* SnGa2CaO6 (R3): r2SCAN effective mass of holes in the a–b plane 5.1 m0, hole effective mass along the c axis 9.7 m0
* Sn2CdCl6 (C2/m): r2SCAN+rVV10 single-layer ionisation potential 7.07 eV, 1L electron affinity 3.61 eV, monolayer thickness t (top to bottom atomic plane) 3.15 angstrom, interlayer distance in the bulk crystal 5.09 angstrom, closest atomic contact between neighboring layers 3.39 angstrom
* Co8Hf3Mg (P3m1): r2SCAN fractional change in magnetic moment per fractional change in volume 1.38, hydrostatic bulk modulus 158 GPa
* Ti3Rh (Cmcm): r2SCAN+SOC volume per atom 15.6 Å^3/atom
* SnRu3Sc2 (P-3m1), 119Sn nuclear gamma resonance (NGR) spectrum: r2SCAN tin isomer shift referenced to SnO2 or CaSnO3 1.27 mm/s, Sn quadrupole splitting 0.35 mm/s, Vzz at the Sn nucleus -4.17 ×10²¹ V/m², EFG asymmetry parameter η at the Sn site 0.00
* iron iodine boracite (Fe3B7O13I) (R3c): r2SCAN+U largest sphere-integrated spin magnetic moment 3.40 μB, mean spin-splitting energy over the uppermost 1 eV of the occupied bands 0.016 eV, average spin splitting within 1 eV above the conduction band minimum 0.009 eV, energy difference E_non-AM − EAM between the most stable non-altermagnetic and altermagnetic orders 3.9 meV per magnetic atom
* Cu2GeF8 (C2/m): HSE06 calculated smallest valence-to-conduction band separation at the same k-point 5.10 eV
* defect chalcopyrite zinc gallium selenide, for T = 600 K: r2SCAN ω at 50% κph accumulation 40 cm-1, ω at 90% κph accumulation 74 cm-1